First-principles data

When Ca₂N (space group R3̄m) ((0001)-plane biaxial strain: +1.5%, cell clamped out of plane) is calculated with revPBE, the lowest optical phonon frequency at Γ (imaginary shown as negative) is 160.4 cm⁻¹. When K2NaWF6 (space group Fm-3m) is calculated with PET-OMat-S (machine-learned potential), the lowest optical phonon frequency at Γ (imaginary shown as negative) is -79.99 cm⁻¹.